formula	symmetry	method	result
TaNbIr4Al6	I4/mmm	optPBE-vdW	cell volume 356.6 Å³; number of atoms in the cell 24; volume per atom 14.86 Å³
Ga$_{4}$PAs$_{2}$Sb	I$\bar{4}$	PET-OMAD-S (machine-learned potential)	cell volume 373.1 Å³; number of formula units Z 2
rutile WO2	P42/mnm	PET-OMAD-S (machine-learned potential)	cell volume (Z = 2) 65.88 Å³; volume per atom 10.98 Å³
Ni3VO5	Pbcm	r2SCAN+U	cell volume (Z = 8) 717.1 Å³